Sc6PSe5 [C2/m, #12]; r2SCAN meta-GGA; unit cell volume (24 atoms) 486.0 Å³; volume per atom 20.25 Å³
Cs2CdCl2Br2 [I4/mmm]; HSE06 hybrid DFT; conventional cell volume (Z = 2) 514.2 Å³